Calculated properties

Calculations on FeIr₃ (space group I4/mmm) with DFT-HSE06 yield a volume of the unit cell of 110.1 Å³ and a number of atoms in the cell of 8.
With SevenNet-l3i5 (machine-learned potential), we obtain for ZrVSi₂ (space group P4/mmm) a volume of the unit cell (Z = 1) of 73.05 Å³ and a volume per atom of 18.26 Å³.
With DFT-HSE06, we obtain for BaSrAlRuO₆ (space group F-43m) a volume of the unit cell of 469.6 Å³ and a number of formula units Z of 4.
Calculations on MgPdPtPb (space group Cmcm) with DFT-PBEsol yield a volume of the unit cell (Z = 4) of 289.9 Å³.